Simulation summary

crystal	symmetry	method	result
tetragonal Al2AsCuSe2	I-4m2	PET-OMat-S (machine-learned potential)	cell volume (Z = 2) 271.4 Å³; volume per atom 22.62 Å³
C5H22B11NSn	P-1	r²SCAN+rVV10	volume of the conventional unit cell (Z = 2) 703.2 Å³
Ta7Ge	Pm-3	r2SCAN meta-GGA	cell volume (Z = 1) 142.1 Å³
orthorhombic Ag2CdSe4Si	Pmn2_1	HSE06+D3	unit cell volume (Z = 2) 393.6 Å³
cubic dilithium sulfide	Fm-3m	PBE+D3(BJ)	unit-cell volume 172.7 Å³; number of atoms in the cell 12
V5RuGe2	P-4m2	DFT (PBEsol)	cell volume (Z = 1) 103.6 Å³
rhombohedral CdSe2Zn	R3m	Stillinger-Weber (force field)	unit cell volume (hexagonal axes) 601.9 Å³; number of atoms in the cell 24
orthorhombic AsNiSe	Pmn2_1	TM	unit cell volume (6 atoms) 100.2 Å³; volume per atom 16.70 Å³
trigonal HfSi2Zr2	P3m1	r2SCAN meta-GGA	unit-cell volume 217.6 Å³; number of atoms in the cell 10
tetragonal Ga2Ge3Sc3	I4cm	r2SCAN meta-GGA	unit cell volume 582.7 Å³; number of atoms in the cell 32
KAlMo2O8	P-3m1	r²SCAN+rVV10	unit cell volume 182.3 Å³; number of atoms in the cell 12
rhombohedral As2CsK2RbZn	R3m	PBEsol+U	unit-cell volume (hexagonal axes) 818.0 Å³; number of formula units Z 3; volume per atom 38.95 Å³
hexagonal Mo3ReS8	P-6m2	PBE+D3(BJ)	volume of the conventional unit cell 205.4 Å³; number of atoms in the cell 12
tetragonal MoNRu	P4/nmm	DFT (PBEsol)	volume of the unit cell 67.43 Å³; number of formula units Z 2
trigonal NbTe2Tl	P-3m1	r2SCAN meta-GGA	unit-cell volume (4 atoms) 113.1 Å³
cubic Lu2Se4Sr	Fd-3m	MACE-MPA-0 (machine-learned potential)	conventional cell volume (56 atoms) 1748 Å³